{"compound": "SrIn2N2", "space_group": "R-3m", "method": "DFT-r2SCAN", "E_form [eV/atom]": -0.46}
{"compound": "monoclinic Zn6STe5", "space_group": "No. 6", "system": "copper substituting for zinc (site 5 of 6), 1/12 substitution", "method": "DFT-PBEsol", "substitutional energy [eV]": 0.97}
{"compound": "a-As50Te30Sb10Sn10", "method": "r2SCAN with HSE06's shift", "remark": "a learned potential made the glass", "RI at 1550 nm": 4.829}
{"compound": "orthorhombic BaAg2AlS4", "space_group": "No. 23", "method": "DFT-r2SCAN", "occupation n_4d per Ag atom": 9.7, "band center ε_4d − E_F of occupied Ag states [eV]": -3.71, "occupation n_5p per Ba atom": 6.0, "band center ε_5p − E_F of occupied Ba states [eV]": -12.09, "occupation n_3p per Al atom": 1.7, "occupation n_3p per S atom": 5.0}
{"compound": "tetragonal Y5Pd2Al", "space_group": "No. 140", "method": "DFT-r2SCAN", "electric field gradient V_zz at Pd [×10²¹ V/m²]": -6.39, "asymmetry parameter η of the Pd EFG tensor": 0.19, "size of the Pd NMR quadrupolar coupling C_Q [MHz]": 102, "highest Pd NQR frequency [MHz]": 30.4, "electric field gradient V_zz at Al [×10²¹ V/m²]": -0.46, "asymmetry parameter η of the Al EFG tensor": 0.00}
{"compound": "tetragonal Al4C2SeS", "space_group": "No. 82", "method": "DFT-r2SCAN", "remark": "signs depend on the cell's orientation", "electro-optic coefficient r63 [pm/V]": 0.76, "electro-optic coefficient r41 [pm/V]": 0.74, "electro-optic coefficient r13 [pm/V]": 0.05, "electro-optic coefficient r51 [pm/V]": 0.05}
{"compound": "monoclinic NbV3O8", "space_group": "No. 10", "method": "r2SCAN+U", "shear modulus of elasticity [GPa]": 108, "E [GPa]": 277}
{"compound": "orthorhombic aluminium vanadate (AlVO4)", "space_group": "No. 20", "system": "(110) surface plane, terminated by O over AlVO2, from the bulk band edges", "method": "DFT-HSE06", "surface electron affinity χ [eV]": 4.60}
{"compound": "monoclinic BiAm3O3", "space_group": "No. 12", "method": "DFT-r2SCAN", "J_s [T]": 1.49, "degree of spin polarisation at the Fermi energy [%]": 92}
{"compound": "cubic Sc6Ga2C", "space_group": "No. 225", "method": "DFT-r2SCAN", "fractional change in magnetic moment per fractional change in volume": 2.43, "hydrostatic bulk modulus [GPa]": 79.7}
{"compound": "trigonal strontium dodecahydro-closo-dodecaborate (SrB12H12)", "space_group": "No. 159", "method": "DFT-r2SCAN", "remark": "signs depend on the cell's orientation", "electro-optic coefficient r33 [pm/V]": -3.27, "electro-optic coefficient r51 [pm/V]": 1.94, "electro-optic coefficient r13 [pm/V]": 1.76, "electro-optic coefficient r11 [pm/V]": -0.01}
{"compound": "orthorhombic LaFe2AsN", "space_group": "No. 63", "method": "DFT-r2SCAN", "bulk elastic modulus [GPa]": 123}